DFT results

r²SCAN predicts that ZrNi3 in Pmmn has a density of 8.57 g/cm³, a cohesive energy of 5.31 eV/atom and a states at Fermi level of 0.428 per eV per atom. In experiments on ZrNi3 (P63/mmc), the density is 8.3 g/cm³. r²SCAN gives La₅Al₁₂ in I4̄m2 a density of 4.10 g/cm³, an energy above competing phases of 19 meV/atom, a cohesive energy of 4.19 eV/atom and a states at Fermi level of 0.50 per eV per atom. r²SCAN gives Na7Mg8CdOF23 in Pm a density of 3.44 g/cm³, an energy above competing phases of 28 meV/atom and a cohesive energy of 4.53 eV/atom. r²SCAN predicts that TiGa7 in Fm-3m has a density of 6.714 g/cm³, a mean distance to the nearest neighbour of 2.861 Å, a lattice constant a of 8.094 Å and a mean distance from the Ga site to its 12 nearest neighbours of 2.861 Å.